First-principles data

With r²SCAN with HSE06 band edges, we obtain for Nb on Ti's site in TiAs2O7 (space group C2/c) a transition level below conduction band (+1/0) of 0.78 eV, a transition level above valence band (0/-1) of 3.97 eV and a transition level below conduction band (0/-1) of 0.61 eV.